## WC-type ZrS [P-6m2]
GFN1-xTB (tight binding) results
unit cell volume (Z = 1): 39.77 Å³

## LiCrV6O8 [P2/m]
r²SCAN+U results
unit cell volume (Z = 1): 154.1 Å³

## Au9InSn2 [P2]
DFT-PBEsol results
unit cell volume (Z = 1): 219.6 Å³

## rhombohedral Fr6PbF8 [R-3, rhombohedral]
DFT-r2SCAN results
unit cell volume (hexagonal axes, 45 atoms): 1215 Å³

## Zr4InBi [Cmmm]
DFT-PBEsol results
unit cell volume (Z = 2): 267.9 Å³

## tetragonal Zr4TiCu [P4/mmm, tetragonal]
r²SCAN+SOC results
unit cell volume (6 atoms): 121.8 Å³

## monoclinic Ge6Se5Te [C2/m, monoclinic]
DFT-r2SCAN results
unit cell volume (24 atoms): 563.3 Å³

## tetragonal MgNb2Ir3 [P4/mmm, tetragonal]
PET-OMat-S (machine-learned potential) results
unit cell volume: 95.91 Å³
number of atoms in the cell: 6

## monoclinic Mg7Si4O14(OH)2 [C2, monoclinic]
DFT-r2SCAN results
unit cell volume: 537.1 Å³
number of formula units Z: 2

## hexagonal LuPt2Si [P6_3/mmc, hexagonal]
DFT-PBEsol results
unit cell volume: 136.6 Å³
number of atoms in the cell: 8

## tetragonal BiAlO3 [P4mm, tetragonal]
DFT-HSE06 results
unit cell volume: 58.94 Å³
number of atoms in the cell: 5

## tetragonal Ni2AgAl3 [P4/mmm, tetragonal]
AM05 results
unit cell volume (6 atoms): 78.52 Å³